Compound	Symmetry	Theory	Result
C8H10S4	P21	r²SCAN+D3(BJ)	volume of the conventional unit cell 498.5 Å³; number of formula units Z 2
Al2Mg6Sr	P4/mmm	WC	volume of the conventional unit cell (9 atoms) 216.5 Å³
TiSiO4	P2	rigid-ion Morse (force field)	volume of the conventional unit cell 279.8 Å³; number of atoms in the cell 18
ZnTe	P6422	PBEsol	volume of the conventional unit cell (6 atoms) 150.7 Å³; volume per atom 25.11 Å³
Zr6PdSe2	P-62m	r²SCAN	volume of the conventional unit cell (Z = 1) 181.2 Å³; volume per atom 20.13 Å³
InBa3O4Cl	P-43m	r²SCANh	volume of the conventional unit cell 202.1 Å³; number of atoms in the cell 9
Hf2Sc6Mg3Te16	P-3m1	r²SCAN+rVV10	volume of the conventional unit cell (27 atoms) 792.2 Å³
Cd2Zn2SeS3	P1	HSE06	volume of the conventional unit cell 181.1 Å³; number of formula units Z 1
Ni2Fe2Nb9Si	I4/mcm	PBE	volume of the conventional unit cell 882.0 Å³; number of atoms in the cell 56
ZrSbSe	Immm	r²SCAN	volume of the conventional unit cell 283.1 Å³; number of formula units Z 4
Fe2Sr3O5Br2	I4/mmm	LDA	volume of the conventional unit cell (Z = 2) 367.2 Å³
InPd	Pm-3m	rev-vdW-DF2	volume of the conventional unit cell (2 atoms) 35.22 Å³
ordered LiTa0.5Nb0.5O3	C2	MACE-MPA-0 (machine-learned potential)	volume of the conventional unit cell (20 atoms) 252.8 Å³
half-Heusler MgNaP	-	PET-OMAD-S+D3(BJ) (machine-learned potential)	volume of the conventional unit cell 240.9 Å³; number of formula units Z 4
VAgK2S4	Fddd	PBE	volume of the conventional unit cell 1749 Å³; number of atoms in the cell 64
BiAgCs2Br6	Fm-3m	CHGNet 0.3.0 (machine-learned potential)	volume of the conventional unit cell 1513 Å³; number of formula units Z 4
WNb2ZrC4	C2/m	r²SCAN+D3(BJ)+SOC	volume of the conventional unit cell 180.2 Å³; number of atoms in the cell 16
GaAlP2	P-4m2	PET-OMAD-S (machine-learned potential)	volume of the conventional unit cell 81.18 Å³; number of formula units Z 1; volume per atom 20.29 Å³
AgRbBr2	R-3m	r²SCAN	volume of the conventional unit cell (hexagonal axes, Z = 3) 375.2 Å³; volume per atom 31.27 Å³
NiCu4Ag4	I4/mmm	r²SCAN	volume of the conventional unit cell 251.1 Å³; number of formula units Z 2; volume per atom 13.95 Å³
Cu2YLa3O8	P4mm	r²SCAN+U	volume of the conventional unit cell (Z = 1) 193.9 Å³; volume per atom 13.85 Å³
RbBiS2	R3m	TM	volume of the conventional unit cell (hexagonal axes, 12 atoms) 340.0 Å³
ordered ScP0.2As0.8	Immm	PBEsol	volume of the conventional unit cell 390.3 Å³; number of atoms in the cell 20; volume per atom 19.52 Å³
AlAgS2	P3m1	PBEsol	volume of the conventional unit cell (Z = 1) 71.47 Å³
HgK4P2	R-3m	LDA	volume of the conventional unit cell (hexagonal axes, Z = 3) 693.6 Å³
FeTe	P63/mmc	WC	volume of the conventional unit cell 75.05 Å³; number of formula units Z 2
HfTiN	P3m1	r²SCAN	volume of the conventional unit cell 41.94 Å³; number of atoms in the cell 3; volume per atom 13.98 Å³
ordered Ge1.5Si1.5N4	Pm	CHGNet 0.3.0 (machine-learned potential)	volume of the conventional unit cell 163.9 Å³; number of atoms in the cell 14
LuNiCdIn4	P4/mmm	r²SCAN	volume of the conventional unit cell 149.7 Å³; number of atoms in the cell 7
AsNO	I212121	r²SCAN	volume of the conventional unit cell (12 atoms) 178.2 Å³; volume per atom 14.85 Å³
Hf2BiCsS6	Pnma	r²SCAN+rVV10	volume of the conventional unit cell 1037 Å³; number of atoms in the cell 40
Cu3Pd5	P4/mmm	optB88-vdW	volume of the conventional unit cell (8 atoms) 114.4 Å³